Calculated properties

MoRu3 (space group Pm-3m) was studied in DFT-PBE, where its unit cell volume equals 57.30 Å³ and its number of formula units Z equals 1.
AsRhF₆ (space group No. 148) was studied in DFT-PBEsol, where its unit cell volume (hexagonal axes, 24 atoms) equals 316.7 Å³.